First-principles data

| Crystal | Space group | Functional | Remark | Result |
|---|---|---|---|---|
| monoclinic H3 Se1 Tl1 | P21/c | HSE06 hybrid DFT | - | computed E_g^dir 2.96 eV; computed E_gap with SO coupling 2.57 eV; computed lowest direct energy gap with spin–orbit effects 2.69 eV |
| La4Sb2O | I4/mmm | r2SCAN+rVV10 | metallic, and in good metals electrons carry most of the heat | Pugh ratio (K/G) 2.18; longitudinal sound velocity v_L 4.11 km/s; transverse sound velocity 2.19 km/s; mean sound velocity v_m 2.45 km/s; characteristic Debye temperature Θ 238 K; κ_min 0.50 W/mK |
| BaZnF4 | I4/mcm | r2SCAN meta-GGA | - | ΔE_hull 104 meV atom⁻¹; crystal binding energy relative to isolated atoms 4.48 eV/atom; density 4.68 g/cc |
| trigonal Ba1 Ca1 Ga4 O8 | P-31m | r2SCAN meta-GGA | - | phonon free energy at 50 K 64 meV atom⁻¹; phonon free energy at 100 K 61 meV atom⁻¹; phonon free energy at 200 K 50 meV atom⁻¹; phonon free energy at 298 K 31 meV atom⁻¹; phonon free energy at 600 K -65 meV atom⁻¹; phonon free energy at 1000 K -247 meV atom⁻¹ |